crystal	symmetry	method	energy above hull (E$_{hull}$) [meV per atom]	E$_{coh}$ per atom [eV per atom]	density of states at the Fermi level [per eV per atom]	bare electronic specific heat coefficient γ [mJ/(mol K²)]	ρ$_{calc}$ [g/cm^3]
Cs2RbAs2	C2/c	r2SCAN+rVV10	52	2.22	0.19	2.25	4.19